SbSc5Se4 [Immm, #71] by r2SCAN -> interband ε2 at 3 eV 6.0, interband ε2 at 5 eV 7.7
scandium silver silicide (Sc2AgSi2) [P4/mbm, #127] by r2SCAN -> interband ε2 at 3 eV 9.4, interband ε2 at 5 eV 9.5